Within BEEF-vdW, LiClF (I4/mmm, #139) is found to have a conventional cell volume of 195.7 Å³ and a number of formula units Z of 4.
InHgZnY3 (I4/mmm, #139) was studied in HSE12s, where its conventional cell volume (24 atoms) equals 608.2 Å³ and its volume per atom equals 25.34 Å³.
ScHf2N3 (Immm) was studied in rSCAN, where its conventional cell volume (Z = 2) equals 136.6 Å³ and its volume per atom equals 11.39 Å³.
CdMgTe2 (Pmc21, #26) was studied in mBEEF, where its conventional cell volume equals 276.6 Å³, its number of atoms in the cell equals 8 and its volume per atom equals 34.58 Å³.
Within r2SCAN, Ca2Ir2Al3 (C2/m) is found to have a conventional cell volume of 278.8 Å³, a number of atoms in the cell of 14 and a volume per atom of 19.91 Å³.
Within PBEsol, rock-salt SrSe (Fm-3m) is found to have a conventional cell volume of 237.2 Å³ and a number of formula units Z of 4.
KIF6 (R-3m) was studied in r2SCAN, where its conventional cell volume (hexagonal axes, Z = 3) equals 421.8 Å³ and its volume per atom equals 17.57 Å³.
Cs2GeCl6 (Fm-3m) was studied in PBEsol, where its conventional cell volume equals 1062 Å³, its number of formula units Z equals 4 and its volume per atom equals 29.51 Å³.